Q: What does r²SCAN and r²SCAN+rVV10 give for Ag4HfSe4 in I-42m, no. 121?
A: The total (electronic + ionic) dielectric constant is 8.8.

Q: What does r²SCAN+rVV10 give for Cs2KThAt6 in P4/mmm, no. 123?
A: The calculated band gap of the insulating spin channel is 3.37 eV.

Q: What does r²SCAN+rVV10 give for CH6N5NaO3 in C2/c?
A: The conduction-band effective mass is 6.20 m_0.

Task: estimate the B3LYP result for K2AgVS4 in Fddd, no. 70 (after r2SCAN+rVV10 structural relaxation).
Answer: calculated energy band gap 2.69 eV

Q: What does r²SCAN+rVV10 with HSE06 band edges give for monoclinic GdNbO4(010) with an orthorhombic BaCl2(001) overlayer (remark: 4f levels left out)?
A: The ΔEv (BaCl2 relative to GdNbO4) is 0.591 eV and the ΔEc (BaCl2 relative to GdNbO4) is 1.66 eV.

Task: estimate the r²SCAN result for rock-salt GaN in Fm-3m (+3% biaxial strain in the (110) plane) (remark: doubtful: two programs disagree under PBEsol).
Answer: softest optical mode frequency at q = 0 (negative if unstable) -25.90 cm-1

Q: What does r²SCAN give for double perovskite La2ZnTiO6?
A: The stiffness coefficient c46 is -2.6 GPa.

Task: estimate the GGA-PBEsol result for WO2 in Fm-3m, no. 225 ((001) in-plane biaxial strain of -1%).
Answer: softest optical mode frequency at q = 0 (negative if unstable) -176.5 cm-1